Calculated properties

Q: What does r2SCAN+rVV10 give for orthorhombic BaGa2UCl8 (barium gallium uranium chloride) in Pmmm, #47?
A: The Bader partial charge averaged over Ba sites is 1.62 e, the Bader partial charge averaged over Ga sites is 0.79 e, the Bader partial charge averaged over U sites is 2.42 e and the Bader partial charge averaged over Cl sites is -0.70 e.

Task: estimate the r2SCAN+rVV10 result for Hf(0001) on a Si2CN4(100) substrate.
Answer: closest atomic contact across the interface 2.07 Å and dipole potential step across the interface -0.02 eV

Q: What does DFT-r2SCAN give for orthorhombic In-Sn compound In5Sn7 in Pmm2, #25?
A: The number of electrons in occupied 5s states per In atom is 1.4, the occupied In 5s band center relative to the Fermi level is -4.43 eV, the number of electrons in occupied 5p states per In atom is 1.7, the occupied In 5p band center relative to the Fermi level is -3.89 eV, the number of electrons in occupied 5s states per Sn atom is 1.6 and the occupied Sn 5s band center relative to the Fermi level is -6.48 eV.

Q: What does r2SCAN+rVV10 give for monoclinic Ba2TeSe5 in Cm, #8 (evaluated at temperature T = 300 K)?
A: The a-axis phonon thermal conductivity κph is 0.75 W m-1 K-1, the κph ∥ b is 0.95 W m-1 K-1 and the κL,c is 0.85 W m-1 K-1.

Task: estimate the DFT-HSE06 result for a Mg–La defect pair (Mg_Hf–La_Zr) in HfZrO4 (hafnium zirconium oxide) in Pc, #7 (atomically ordered alloy) (remark: the host may rearrange around La_Zr–Mg_Hf(-1)).
Answer: (−3/−1) thermodynamic transition level above the valence band edge 1.66 eV and (−3/−1) thermodynamic transition level below the conduction band edge 3.93 eV

Task: estimate the DFT-r2SCAN result for cubic Laves phase LaPt2(110) surface (terminated by a half-occupied layer of Pt, with LaPt beneath).
Answer: E_vac − EF 3.59 eV

Q: What does r2SCAN+U give for cubic quadruple perovskite CaMn7O12?
A: The total magnetic moment per atom is 1.35 μ_B/atom.

Task: estimate the DFT-r2SCAN result for rhombohedral Ag3CuSb3Se8 in R-3m, #166.
Answer: Vzz(Sb) 4.28 ×10²¹ V/m², Sb quadrupolar asymmetry parameter ηQ 0.23, Sb quadrupolar coupling constant CQ (absolute value) 56.2 MHz and frequency of the uppermost Sb NQR line 16.7 MHz

Q: What does BEEF-vdW give for tetragonal Ni-Li compound NiLi8 in I4/mmm, #139?
A: The formation energy from the elements is 0.02 eV per atom.

Q: What does r2SCAN + spin-orbit coupling give for hole transport in cubic AgNbO3 (silver niobium oxide) in Pm-3m, #221?
A: The absolute Seebeck coefficient S(T = 900 K) at doping level N = 1e+18 cm⁻³ is 912 uV/K, the absolute Seebeck coefficient S(T = 900 K) at doping level N = 1e+19 cm⁻³ is 715 uV/K, the absolute Seebeck coefficient S(T = 900 K) at doping level N = 1e+20 cm⁻³ is 517 uV/K and the absolute Seebeck coefficient S(T = 900 K) at doping level N = 1e+21 cm⁻³ is 323 uV/K.

Q: What does DFT-r2SCAN give for monoclinic Sr4GeN4 in C2/c, #15?
A: The volume per atom is 18.2 Å³/atom.

Task: estimate the DFT-r2SCAN result for Gd4PdCd in F-43m.
Answer: G 24.0 GPa, Young's modulus (Y) 62.9 GPa, negative ratio of transverse to axial strain 0.31, ρ 8.50 g/cm3, B 54.6 GPa and universal elastic anisotropy index 0.01

Task: estimate the r2SCAN + spin-orbit coupling result for triclinic MgNb4O10 (magnesium niobium oxide) in P1, #1 (remark: The undoped crystal's own electrons and holes change the coefficient by 10 μV/K or more up to 10¹⁹ per cm³ at 600 K and up to 10²⁰ at 900 K, and the second set's often at heavier doping and lower temperature too. Those values, of which some even have their sign reversed, hang on the gap, and on giving electrons and holes the same relaxation time. r2SCAN usually makes a gap too narrow. HSE06 gives these bands a gap of 1.26 eV).
Answer: smallest eigenvalue of the σ/τ tensor at zero doping and 300 K 3.6e-05 ×10¹⁸ per Ω m s, smallest eigenvalue of the σ/τ tensor at zero doping and 600 K 0.014 ×10¹⁸ per Ω m s and smallest eigenvalue of the σ/τ tensor at zero doping and 900 K 0.11 ×10¹⁸ per Ω m s

Q: What does r2SCAN+U give for monoclinic FeAsO2Cl in P2_1/m, #11?
A: The E(VB) − E(VB−1) in the spin channel of the valence-band maximum is 0.36 eV.

Task: estimate the r2SCAN+rVV10 result for monoclinic RhBr3 (rhodium bromide) in C2/m, #12 (evaluated at temperature T = 600 K).
Answer: median MFP of heat-carrying phonons 20 nm, median vg of heat-carrying phonons 1.8 km/s and median phonon lifetime (heat-carrying modes) 10 ps

Task: estimate the PBEsol+DMFT result for tetragonal Ni5GaSe2 (nickel gallium selenide) in I4/mmm, #139 (-3% (001) biaxial strain).
Answer: largest paramagnetic-state d-shell local moment at long times 0.070 Bohr magnetons, max. instantaneous d moment 1.022 Bohr magnetons and quasiparticle mass renormalization 1.387

Task: estimate the MS-PBEl result for monoclinic Y-Pt-Al-Ga compound Y6Pt3Al2Ga in C2, #5.
Answer: density of states N(E) averaged over approximately EF ± 0.4 eV 0.801 states/eV per atom

Task: estimate the DFT-r2SCAN result for tetragonal Ag-Au compound Ag2Au in I4/mmm, #139.
Answer: formation energy from the elements -0.05 eV per atom

Q: What does r2SCAN+U give for monoclinic Fe2GaO4 (iron gallium oxide) in C2/c, #15?
A: The effective electron mass in the b direction is 6.8 mₑ and the electron effective mass perpendicular to the ab plane is 7.7 mₑ.

Q: What does DFT-r2SCAN give for LaGa6Pd in P4/mmm?
A: The phonon-limited in-plane resistivity ρab at 300 K is 18.94 μΩ cm, the ρph(300 K) along c is 43.79 μΩ cm, the λe-ph is 0.463 and the electron mean free path at 300 K is 8.257 nm.

Task: estimate the PET-MAD-S 1.6 (machine-learned potential) result for triclinic In2GeS5 in P1, #1.
Answer: GH 12.62 GPa, isotropic Young's modulus in the Voigt–Reuss–Hill (VRH) scheme 31.20 GPa, Poisson's ratio (Hill) 0.235, polycrystalline longitudinal sound velocity 3.277 km/s, shear sound speed (polycrystalline) 1.927 km/s and Debye characteristic temperature from elastic data 208.8 K

Task: estimate the DFT-r2SCAN result for Fe55Co23Ni11P11 metallic glass (at.%) (remark: a learned potential made the glass).
Answer: mass density 7.743 g/cm3, average CN 12.5, avg. bond length 2.549 Å and formation energy per atom -0.0449 eV per atom

Q: What does DFT-r2SCAN give for monoclinic NdTaO4 (neodymium tantalum oxide) in P2_1/c, #14?
A: The average Bader volume per Nd atom is 16.2 Å³, the average Bader volume per Ta atom is 9.1 Å³ and the average Bader volume per O atom is 13.5 Å³.

Q: What does DFT-r2SCAN give for monoclinic La2AgPtO6 (lanthanum silver platinum oxide) in C2/m, #12?
A: The modulus of the Ag atomic spin moment with SO coupling is 0.34 Bohr magnetons.

Q: What does SCAN0 give for rhombohedral LaNaS2 (lanthanum sodium sulfide) in R3m, #160?
A: The computed smallest valence-to-conduction band gap at the same k-point is 4.590 eV.

Task: estimate the r2SCAN+U result for a random alloy of La2NiPt0.75Ti0.25O6 in P21/c.
Answer: mean magnitude of ms(Ni) inside atomic spheres 1.67 Bohr magnetons

Q: What does DFT-r2SCAN give for Lu2Si2O7 in P43212?
A: The n (E ⊥ c) is 1.818 and the n (E ∥ c) is 1.804.
As measured, Lu2Si2O7 (C2/m) has a refractive index of 1.74 (Ce-doped).

Q: What does DFT-r2SCAN give for the (100) surface plane of orthorhombic CuHgInTe3 (copper mercury indium telluride) in C222_1, #20?
A: The surface ionization potential (IP) is 4.67 eV.

Task: estimate the r2SCAN+rVV10 result for monoclinic TeS2 in C2, #5.
Answer: convex hull distance ΔE_hull 52 meV per atom, cohesive energy 2.83 eV per atom, ρ 3.94 g/cm3 and DFT+SOC formation energy 0.053 eV per atom

Task: estimate the r2SCAN+U result for triclinic Mn2InWO6 (manganese indium tungsten oxide) in P1, #1.
Answer: largest site-resolved magnetic moment 4.13 Bohr magnetons, saturation magnetization 0.00 T and energy by which FM order is favored over the best competing order -27 meV per magnetic atom

Task: estimate the DFT-r2SCAN result for monoclinic Pd-Sn-Bi compound Pd8Sn2Bi in C2/m, #12.
Answer: interband contribution to ε2 at 0.5 eV 74, interband contribution to ε2 at 0.75 eV 39, interband contribution to ε2 at 1 eV 31, interband contribution to ε2 at 1.25 eV 22, interband contribution to ε2 at 1.5 eV 18 and interband contribution to ε2 at 2 eV 14

Q: What does r2SCAN+rVV10 give for monoclinic RhPtSb6 (rhodium platinum antimonide) in C2/m, #12?
A: The formation energy from the elements is -0.36 eV per atom.